Simulation summary

1. O2 V1 (#87), 300 K: r2SCAN+U frequency below which heat is carried (50%) 71 cm-1, frequency below which heat is carried (90%) 224 cm-1
2. Mo1 O3 (#33), 300 K: r²SCAN frequency below which heat is carried (50%) 98 cm-1, frequency below which heat is carried (90%) 593 cm-1
3. titanite-type CaGe<sub>2</sub>O<sub>5</sub> (#15), 300 K: r²SCAN frequency below which heat is carried (50%) 75 cm-1, frequency below which heat is carried (90%) 236 cm-1
4. Co1 Cu1 O4 Pd1 (#74), 300 K: r2SCAN+U frequency below which heat is carried (50%) 67 cm-1, frequency below which heat is carried (90%) 220 cm-1
5. ordered W<sub>0.75</sub>Mo<sub>0.25</sub>S<sub>2</sub> (#187), 300 K: r2SCAN+rVV10 frequency below which heat is carried (50%) 109 cm-1, frequency below which heat is carried (90%) 149 cm-1
6. Co1 Mn5 O12 (#12), 600 K: r2SCAN+U+rVV10 frequency below which heat is carried (50%) 162 cm-1, frequency below which heat is carried (90%) 327 cm-1
7. B12 H12 Rb2 (#202), 300 K: r²SCAN frequency below which heat is carried (50%) 37 cm-1, frequency below which heat is carried (90%) 71 cm-1
8. ordered In<sub>0.2</sub>Al<sub>0.8</sub>Sb (#44), 300 K: r2SCAN+rVV10 frequency below which heat is carried (50%) 33 cm-1, frequency below which heat is carried (90%) 89 cm-1
9. Cr1 Ga2 O6 V1 (#146), 300 K: r2SCAN+U frequency below which heat is carried (50%) 84 cm-1, frequency below which heat is carried (90%) 252 cm-1
10. Bi1 Ca2 F1 (#14), 300 K: r2SCAN+rVV10 frequency below which heat is carried (50%) 31 cm-1, frequency below which heat is carried (90%) 171 cm-1
11. La2 S5 Th1 (#62), 300 K: r²SCAN frequency below which heat is carried (50%) 39 cm-1, frequency below which heat is carried (90%) 100 cm-1
12. As3 O1 Sr3 Ta1 (#62), 600 K: r2SCAN+rVV10 frequency below which heat is carried (50%) 37 cm-1, frequency below which heat is carried (90%) 84 cm-1